{"compound": "P42/mnm MgSb2O6(001) on I41/a CaWO4(101)", "method": "r²SCAN+rVV10 with HSE06 band edges", "valence offset (film less substrate) [eV]": 0.257, "conduction offset (film less substrate) [eV]": -2.05}
{"compound": "NaF(100)/Rb₂HgO₂(001) interface", "method": "r²SCAN+rVV10 with HSE06 band edges", "valence offset (film less substrate) [eV]": -4.15, "conduction offset (film less substrate) [eV]": 1.29}